Calculated properties

r2SCAN+rVV10 gives AgCu2AsTe4 (I-42m) a vibrational free energy (50 K) of 20 meV/atom, a vibrational free energy (100 K) of 13 meV/atom, a vibrational free energy (200 K) of -15 meV/atom, a vibrational free energy (298 K) of -55 meV/atom, a vibrational free energy (600 K) of -221 meV/atom and a vibrational free energy (1000 K) of -501 meV/atom.
r2SCAN+U gives Bi<sub>2</sub>NiGeO<sub>6</sub> (R3, rhombohedral) a vibrational free energy (50 K) of 58 meV/atom, a vibrational free energy (100 K) of 56 meV/atom, a vibrational free energy (200 K) of 44 meV/atom, a vibrational free energy (298 K) of 25 meV/atom, a vibrational free energy (600 K) of -73 meV/atom and a vibrational free energy (1000 K) of -258 meV/atom.
r2SCAN predicts that chalcopyrite copper aluminum disulfide has a vibrational free energy (50 K) of 47 meV/atom, a vibrational free energy (100 K) of 44 meV/atom, a vibrational free energy (200 K) of 30 meV/atom, a vibrational free energy (298 K) of 7 meV/atom, a vibrational free energy (600 K) of -104 meV/atom and a vibrational free energy (1000 K) of -308 meV/atom.
r2SCAN gives stillwellite-type PrGeBO5 (P31) a vibrational free energy (50 K) of 87 meV/atom, a vibrational free energy (100 K) of 86 meV/atom, a vibrational free energy (200 K) of 78 meV/atom, a vibrational free energy (298 K) of 64 meV/atom, a vibrational free energy (600 K) of -11 meV/atom and a vibrational free energy (1000 K) of -163 meV/atom.
r2SCAN+U gives WOF<sub>3</sub> (P2<sub>1</sub>2<sub>1</sub>2<sub>1</sub>, orthorhombic) a vibrational free energy (50 K) of 61 meV/atom, a vibrational free energy (100 K) of 58 meV/atom, a vibrational free energy (200 K) of 47 meV/atom, a vibrational free energy (298 K) of 27 meV/atom, a vibrational free energy (600 K) of -71 meV/atom and a vibrational free energy (1000 K) of -257 meV/atom.
r2SCAN predicts that Y2CF2 (P-3m1) has a vibrational free energy (50 K) of 50 meV/atom, a vibrational free energy (100 K) of 49 meV/atom, a vibrational free energy (200 K) of 38 meV/atom, a vibrational free energy (298 K) of 18 meV/atom, a vibrational free energy (600 K) of -81 meV/atom and a vibrational free energy (1000 K) of -271 meV/atom.
r2SCAN predicts that Ca<sub>4</sub>DyO(BO<sub>3</sub>)<sub>3</sub> (Cm, monoclinic) has a vibrational free energy (50 K) of 86 meV/atom, a vibrational free energy (100 K) of 85 meV/atom, a vibrational free energy (200 K) of 76 meV/atom, a vibrational free energy (298 K) of 61 meV/atom, a vibrational free energy (600 K) of -19 meV/atom and a vibrational free energy (1000 K) of -176 meV/atom.
r2SCAN predicts that SmMgIn (P-62m, hexagonal) has a vibrational free energy (50 K) of 24 meV/atom, a vibrational free energy (100 K) of 19 meV/atom, a vibrational free energy (200 K) of -5 meV/atom, a vibrational free energy (298 K) of -41 meV/atom, a vibrational free energy (600 K) of -193 meV/atom and a vibrational free energy (1000 K) of -455 meV/atom.
r2SCAN+rVV10 gives rhombohedral bismuth triiodide a vibrational free energy (50 K) of 10 meV/atom, a vibrational free energy (100 K) of -1 meV/atom, a vibrational free energy (200 K) of -41 meV/atom, a vibrational free energy (298 K) of -92 meV/atom, a vibrational free energy (600 K) of -294 meV/atom and a vibrational free energy (1000 K) of -623 meV/atom.
r2SCAN predicts that Zr2RuPtBi2 (I-42d) has a vibrational free energy (50 K) of 26 meV/atom, a vibrational free energy (100 K) of 21 meV/atom, a vibrational free energy (200 K) of -1 meV/atom, a vibrational free energy (298 K) of -34 meV/atom, a vibrational free energy (600 K) of -180 meV/atom and a vibrational free energy (1000 K) of -433 meV/atom.
r2SCAN predicts that RhSnTe (P2<sub>1</sub>/c, monoclinic) has a vibrational free energy (50 K) of 27 meV/atom, a vibrational free energy (100 K) of 22 meV/atom, a vibrational free energy (200 K) of 2 meV/atom, a vibrational free energy (298 K) of -31 meV/atom, a vibrational free energy (600 K) of -173 meV/atom and a vibrational free energy (1000 K) of -421 meV/atom.
r2SCAN predicts that SrYCuS3 (P21/m) has a vibrational free energy (50 K) of 33 meV/atom, a vibrational free energy (100 K) of 29 meV/atom, a vibrational free energy (200 K) of 11 meV/atom, a vibrational free energy (298 K) of -17 meV/atom, a vibrational free energy (600 K) of -148 meV/atom and a vibrational free energy (1000 K) of -380 meV/atom.
r2SCAN gives ordered Mg<sub>0.5</sub>Hg<sub>0.5</sub>S (P3m1, trigonal) a vibrational free energy (50 K) of 35 meV/atom, a vibrational free energy (100 K) of 29 meV/atom, a vibrational free energy (200 K) of 8 meV/atom, a vibrational free energy (298 K) of -23 meV/atom, a vibrational free energy (600 K) of -161 meV/atom and a vibrational free energy (1000 K) of -402 meV/atom.
r2SCAN predicts that Ca3Ga5 (Cmcm) has a vibrational free energy (50 K) of 27 meV/atom, a vibrational free energy (100 K) of 23 meV/atom, a vibrational free energy (200 K) of 2 meV/atom, a vibrational free energy (298 K) of -30 meV/atom, a vibrational free energy (600 K) of -171 meV/atom and a vibrational free energy (1000 K) of -418 meV/atom.
r2SCAN predicts that CsY(SeO<sub>3</sub>)<sub>2</sub> (Pa-3, cubic) has a vibrational free energy (50 K) of 58 meV/atom, a vibrational free energy (100 K) of 54 meV/atom, a vibrational free energy (200 K) of 39 meV/atom, a vibrational free energy (298 K) of 15 meV/atom, a vibrational free energy (600 K) of -96 meV/atom and a vibrational free energy (1000 K) of -298 meV/atom.
r2SCAN predicts that Pr(SO<sub>4</sub>)(OH) (P2<sub>1</sub>/c, monoclinic) has a vibrational free energy (50 K) of 115 meV/atom, a vibrational free energy (100 K) of 113 meV/atom, a vibrational free energy (200 K) of 104 meV/atom, a vibrational free energy (298 K) of 90 meV/atom, a vibrational free energy (600 K) of 14 meV/atom and a vibrational free energy (1000 K) of -135 meV/atom.
r2SCAN gives zircon-type scandium arsenate a vibrational free energy (50 K) of 77 meV/atom, a vibrational free energy (100 K) of 76 meV/atom, a vibrational free energy (200 K) of 68 meV/atom, a vibrational free energy (298 K) of 54 meV/atom, a vibrational free energy (600 K) of -24 meV/atom and a vibrational free energy (1000 K) of -181 meV/atom.
r2SCAN+U gives Zn2MnO3 (Cc) a vibrational free energy (50 K) of 57 meV/atom, a vibrational free energy (100 K) of 55 meV/atom, a vibrational free energy (200 K) of 44 meV/atom, a vibrational free energy (298 K) of 25 meV/atom, a vibrational free energy (600 K) of -73 meV/atom and a vibrational free energy (1000 K) of -258 meV/atom.
r2SCAN gives Mn2YGe2 (I4/mmm) a vibrational free energy (50 K) of 31 meV/atom, a vibrational free energy (100 K) of 27 meV/atom, a vibrational free energy (200 K) of 9 meV/atom, a vibrational free energy (298 K) of -21 meV/atom, a vibrational free energy (600 K) of -154 meV/atom and a vibrational free energy (1000 K) of -390 meV/atom.
r2SCAN+rVV10 predicts that Cs<sub>2</sub>AgNbS<sub>4</sub> (Fddd, orthorhombic) has a vibrational free energy (50 K) of 29 meV/atom, a vibrational free energy (100 K) of 22 meV/atom, a vibrational free energy (200 K) of -5 meV/atom, a vibrational free energy (298 K) of -41 meV/atom, a vibrational free energy (600 K) of -197 meV/atom and a vibrational free energy (1000 K) of -462 meV/atom.
r2SCAN+U predicts that ZnMnFe4O8 (F-43m) has a vibrational free energy (50 K) of 65 meV/atom, a vibrational free energy (100 K) of 64 meV/atom, a vibrational free energy (200 K) of 56 meV/atom, a vibrational free energy (298 K) of 41 meV/atom, a vibrational free energy (600 K) of -42 meV/atom and a vibrational free energy (1000 K) of -207 meV/atom.
r2SCAN gives NaP<sub>2</sub> (C2/m, monoclinic) a vibrational free energy (50 K) of 42 meV/atom, a vibrational free energy (100 K) of 39 meV/atom, a vibrational free energy (200 K) of 24 meV/atom, a vibrational free energy (298 K) of -2 meV/atom, a vibrational free energy (600 K) of -120 meV/atom and a vibrational free energy (1000 K) of -335 meV/atom.
r2SCAN+U gives Co<sub>2</sub>FeF<sub>6</sub> (P4<sub>2</sub>/mnm, tetragonal) a vibrational free energy (50 K) of 49 meV/atom, a vibrational free energy (100 K) of 47 meV/atom, a vibrational free energy (200 K) of 36 meV/atom, a vibrational free energy (298 K) of 16 meV/atom, a vibrational free energy (600 K) of -87 meV/atom and a vibrational free energy (1000 K) of -280 meV/atom.
r2SCAN predicts that Ag2ScGaS4 (I-4) has a vibrational free energy (50 K) of 34 meV/atom, a vibrational free energy (100 K) of 28 meV/atom, a vibrational free energy (200 K) of 7 meV/atom, a vibrational free energy (298 K) of -25 meV/atom, a vibrational free energy (600 K) of -165 meV/atom and a vibrational free energy (1000 K) of -408 meV/atom.
r2SCAN+U predicts that Nd<sub>2</sub>CoPtO<sub>6</sub> (P2<sub>1</sub>/c, monoclinic) has a vibrational free energy (50 K) of 59 meV/atom, a vibrational free energy (100 K) of 57 meV/atom, a vibrational free energy (200 K) of 47 meV/atom, a vibrational free energy (298 K) of 28 meV/atom, a vibrational free energy (600 K) of -66 meV/atom and a vibrational free energy (1000 K) of -246 meV/atom.
r2SCAN predicts that Gd<sub>4</sub>Zr<sub>3</sub>O<sub>12</sub> (P-1, triclinic) has a vibrational free energy (50 K) of 60 meV/atom, a vibrational free energy (100 K) of 59 meV/atom, a vibrational free energy (200 K) of 49 meV/atom, a vibrational free energy (298 K) of 31 meV/atom, a vibrational free energy (600 K) of -60 meV/atom and a vibrational free energy (1000 K) of -238 meV/atom.
r2SCAN gives YCrOTe<sub>2</sub> (C2/m, monoclinic) a vibrational free energy (50 K) of 34 meV/atom, a vibrational free energy (100 K) of 30 meV/atom, a vibrational free energy (200 K) of 11 meV/atom, a vibrational free energy (298 K) of -19 meV/atom, a vibrational free energy (600 K) of -153 meV/atom and a vibrational free energy (1000 K) of -388 meV/atom.
r2SCAN predicts that Cr<sub>3</sub>Rh (Pm-3n, cubic) has a vibrational free energy (50 K) of 35 meV/atom, a vibrational free energy (100 K) of 32 meV/atom, a vibrational free energy (200 K) of 17 meV/atom, a vibrational free energy (298 K) of -8 meV/atom, a vibrational free energy (600 K) of -130 meV/atom and a vibrational free energy (1000 K) of -350 meV/atom.
r2SCAN gives Hf(P<sub>2</sub>S<sub>6</sub>)<sub>2</sub> (I4<sub>1</sub>/a, tetragonal) a vibrational free energy (50 K) of 51 meV/atom, a vibrational free energy (100 K) of 47 meV/atom, a vibrational free energy (200 K) of 32 meV/atom, a vibrational free energy (298 K) of 9 meV/atom, a vibrational free energy (600 K) of -103 meV/atom and a vibrational free energy (1000 K) of -308 meV/atom.
r2SCAN predicts that Ba<sub>2</sub>SnS<sub>3</sub>F<sub>2</sub> (Pnma, orthorhombic) has a vibrational free energy (50 K) of 33 meV/atom, a vibrational free energy (100 K) of 29 meV/atom, a vibrational free energy (200 K) of 9 meV/atom, a vibrational free energy (298 K) of -21 meV/atom, a vibrational free energy (600 K) of -154 meV/atom and a vibrational free energy (1000 K) of -391 meV/atom.
r2SCAN gives gallium arsenate (I4<sub>1</sub>md, tetragonal) a vibrational free energy (50 K) of 80 meV/atom, a vibrational free energy (100 K) of 80 meV/atom, a vibrational free energy (200 K) of 74 meV/atom, a vibrational free energy (298 K) of 62 meV/atom, a vibrational free energy (600 K) of -8 meV/atom and a vibrational free energy (1000 K) of -155 meV/atom.
r2SCAN predicts that V<sub>3</sub>B<sub>4</sub> (Immm, orthorhombic) has a vibrational free energy (50 K) of 94 meV/atom, a vibrational free energy (100 K) of 94 meV/atom, a vibrational free energy (200 K) of 91 meV/atom, a vibrational free energy (298 K) of 82 meV/atom, a vibrational free energy (600 K) of 26 meV/atom and a vibrational free energy (1000 K) of -100 meV/atom.